Computed values

## Mg2RhAu (P4/mmm)
r²SCAN results
ΔHf: -0.59 eV atom⁻¹

## Ca₄ZnAl₃ (Pmm2)
r²SCAN results
ΔHf: -0.25 eV atom⁻¹

## Au₂SiSe₃ (Cmc2₁)
WC results
remark: doubtful: it includes the strain energy of another functional's geometry
ΔHf: 0.00 eV atom⁻¹

## Zr₄PdHg (P4/mmm)
r2SCAN+SOC results
ΔHf: -0.39 eV atom⁻¹

## W4Cu (I4/mmm)
PBEsol results
ΔHf: 0.26 eV atom⁻¹

## CuLaOTe (P4/nmm)
r²SCAN results
ΔHf: -2.12 eV atom⁻¹

## Y2NiMg (P4/mmm)
PBEsol results
ΔHf: -0.23 eV atom⁻¹

## barium lanthanum indate (P2₁/c)
r²SCAN results
ΔHf: -2.82 eV atom⁻¹